Computed values

Compound & Space group & Theory & Result \\
\hline
Cs2Ge2O3 & R-3m & r²SCAN+rVV10 & unit cell volume (hexagonal axes, 21 atoms) 482.2 Å³ \\
LiSr4TaNb2O12 & I4/mmm, tetragonal & r²SCAN & unit cell volume (Z = 2) 521.5 Å³ \\
HfZrVN2 & Cm, monoclinic & r²SCAN & unit cell volume 253.4 Å³; number of formula units Z 4 \\
cubic GeTiO3 & - & RPBE & volume of the unit cell (5 atoms) 59.86 Å³ \\
Mo2Sn2S7Se & P3m1 & PBE+D3(BJ) & conventional cell volume 237.1 Å³; number of formula units Z 1 \\
K2Ag2SeTe & P4mm, tetragonal & PET-OMat-S (machine-learned potential) & conventional cell volume 174.5 Å³; number of formula units Z 1 \\
CuPt-ordered GaP0.5As0.5 & - & GFN1-xTB (tight binding) & cell volume V (hexagonal axes, 12 atoms) 277.9 Å³; volume per atom 23.16 Å³ \\
Hf2ZrGa3 & Cmmm, orthorhombic & WC & volume of the unit cell (Z = 2) 216.2 Å³; volume per atom 18.02 Å³ \\
Cs2TeAt6 & I4/mmm & PET-MAD-S 1.6 (machine-learned potential) & volume of the conventional unit cell 944.5 Å³; number of atoms in the cell 18 \\
TiAgAl3 & P3m1 & r²SCAN+rVV10 & cell volume V 89.51 Å³; number of formula units Z 1; volume per atom 17.90 Å³ \\
TiWN2 & Pmm2 & PET-MAD-S 1.6 (machine-learned potential) & conventional cell volume (4 atoms) 39.46 Å³ \\
Hf2TaSe6 & R-3, rhombohedral & r²SCAN+D3(BJ) & unit cell volume (hexagonal axes) 644.3 Å³; number of atoms in the cell 27; volume per atom 23.86 Å³ \\